Q: What does r2SCAN meta-GGA give for Ca₂MnIr₄Ge₃ [P4̄m2]?
A: The elastic constant (C11) is 211 GPa, the elastic constant (C12) is 96.8 GPa, the elastic constant (C13) is 121 GPa, the elastic constant (C33) is 209 GPa, the elastic constant (C44) is 46.8 GPa and the elastic constant (C66) is 66.5 GPa.

Q: What does r2SCAN+rVV10 with HSE06 band edges give for interstitial Fe in 2H-WSe2 [P63/mmc]?
A: The zero phonon line (hole capture at charge 0) is 1.00 eV, the relaxation energy (hole capture at charge 0) is 0.18 eV, the mean phonon energy (hole capture at charge 0) is 25 meV, the lower bound on the Huang Rhys factor (hole capture at charge 0) is 7.2, the classical barrier to nonradiative capture (hole capture at charge 0) is 0.92 eV and the emission peak if radiative (hole capture at charge 0) is 0.82 eV.